We ran DFT-r2SCAN on the (001) Al2Ba3N4 surface in Pnna (terminated by 3 Ba, with 2 N beneath) (remark: The ionisation energy lies outside the usual range, so it may be wrong) and found that its surface energy is 0.73 J/m^2.
When the (001) surface of Ra5Nb2O10 in Cmc21 is calculated with DFT-r2SCAN, the surface energy is 0.53 J/m^2.
We ran DFT-r2SCAN on the (001) Ag7Cu13 surface in P1 and found that its surface energy is 1.13 J/m^2.
When the (0001) Ta3Se4 surface in P63/m (8.5 Å film) is calculated with BLYP (remark: doubtful: it includes the strain energy of another functional's geometry), the surface energy is 0.83 J/m^2.
When the (11-20) Ni3Pd4Co surface in P3m1 (6.6 Å film) is calculated with HISS (remark: doubtful: it includes the strain energy of another functional's geometry), the surface energy is 1.20 J/m^2.
When the (100) surface of Ge in P43212 (ending in Ge over Ge, Ge and Ge) is calculated with DFT-r2SCAN, the surface energy is 1.01 J/m^2. Experiment gives Ge (Fd-3m) a surface energy of 1.06 J/m² ({111} implied).
We ran DFT-r2SCAN on the (110) V2In2O7 surface in C2/m and found that its surface energy is 0.90 J/m^2.
We ran DFT-r2SCAN on the (101) Zn2SiO4 phase II surface and found that its surface energy is 1.15 J/m^2.
When the (101) Ir2BaB2 surface in I4/mmm (3.7 Å film) is calculated with DFT-r2SCAN, the surface energy is 1.48 J/m^2.
We ran DFT-r2SCAN on the (112) Cd8AgMg2 surface in P4/mmm and found that its surface energy is 0.59 J/m^2.
We ran DFT-r2SCAN on the (11-1) ordered Cd0.0625Zn1.9375OSe surface in C2 and found that its surface energy is 0.57 J/m^2.
When the (01-15) surface of FeRu in R-3m is calculated with DFT-r2SCAN, the surface energy is 2.58 J/m^2.